{"formula": "Bi3Sb", "sg": "R3m", "case": "Sb-121 Moessbauer spectrometry", "xc": "r2SCAN+rVV10", "isomer shift against InSb (Sb) [mm/s]": -2.34, "quadrupole coupling (Sb) [mm/s]": 2.64, "field gradient Vzz (Sb) [×10²¹ V/m²]": -6.01, "field gradient's asymmetry (Sb)": 0.00}
{"formula": "LiMgHf2Rh4", "sg": "R-3m", "xc": "r²SCAN", "mean Bader basin volume (Li) [Å³]": 3.0, "mean Bader basin volume (Mg) [Å³]": 5.1, "mean Bader basin volume (Hf) [Å³]": 13.0, "mean Bader basin volume (Rh) [Å³]": 22.2}
{"formula": "NiSnSb2S6", "sg": "R3", "xc": "r2SCAN+rVV10", "calculated band gap [eV]": 0.68}
{"formula": "Co4PtPd4", "sg": "I4/mmm", "case": "on the lattice of Co4PtNi4", "xc": "PBEsol+DMFT", "largest lasting moment of a d shell in the paramagnet [μB]": 0.966, "largest instantaneous moment of a d shell [μB]": 1.650, "mass enhancement of the quasiparticles": 2.209}
{"formula": "CmTeF", "sg": "P4/nmm", "xc": "HSE06", "calculated least direct gap [eV]": 1.31, "calculated band gap with spin-orbit coupling [eV]": 1.04}
{"formula": "C5H6NO3P", "sg": "Pna21", "xc": "r2SCAN+rVV10", "electron effective mass [m_e]": 3.50}
{"formula": "C19H16F4O", "sg": "P-1", "xc": "r2SCAN+rVV10", "electrons per atom (filled shells, F 2p)": 5.2, "band centre from the valence band top (filled shells, F 2p) [eV]": -6.75}
{"formula": "SrGeF6", "sg": "Fm-3m", "xc": "r2SCAN-L", "formation energy [eV/atom]": -3.12}
{"formula": "CaNbO2N", "sg": "Pmc21", "xc": "r²SCAN", "strongest infrared line [cm-1]": 735, "strongest infrared line's intensity [km/mol]": 1579, "total infrared intensity [km/mol]": 9982, "highest polar longitudinal frequency [cm-1]": 984}
{"formula": "NpP2", "sg": "P4/nmm", "xc": "r²SCAN", "magnetic moment [μB/atom]": 0.98}
{"formula": "YOCl", "sg": "R-3m", "case": "at 300 K", "xc": "r2SCAN+rVV10", "lattice thermal conductivity within one 100 nm grain (a) [W/(m K)]": 12, "lattice thermal conductivity within one 100 nm grain (b) [W/(m K)]": 12, "lattice thermal conductivity within one 100 nm grain (c) [W/(m K)]": 0.87}
{"formula": "Sr(H2PO2)2", "sg": "C2/c", "xc": "r2SCAN+rVV10", "mean on site force constant (Sr) [N/m]": 118, "mean on site force constant (H) [N/m]": 150, "mean on site force constant (P) [N/m]": 907, "mean on site force constant (O) [N/m]": 333}
{"formula": "Y4RhZn2Al", "sg": "R-3m", "xc": "r²SCAN", "wavelength (dip in reflectance) [nm]": 520, "reflectance (dip in reflectance) [%]": 45}
{"formula": "BiCuO2", "sg": "P21/m", "case": "Cu-site Mg, in the growth that favours it most", "xc": "r2SCAN+rVV10 with HSE06 band edges", "formation energy with Fermi level at valence band top (charge +1) [eV]": 0.49, "formation energy with Fermi level at valence band top (charge 0) [eV]": 2.31}
{"formula": "Ca2BiF2", "sg": "I4/mmm", "xc": "r²SCAN", "states at the Fermi level per eV per atom of its element (Ca 3d)": 0.059, "states at the Fermi level per eV per atom of its element (Bi 6s)": 0.014, "states at the Fermi level per eV per atom of its element (Bi 6p)": 0.43, "states at the Fermi level per eV per atom of its element (F 2p)": 0.002}
{"formula": "PtSb(10-10)/IrGe(101) interface", "xc": "r2SCAN+rVV10", "work of separation [J/m²]": 1.90, "shortest distance across [Å]": 2.54, "contact potential [eV]": -0.401}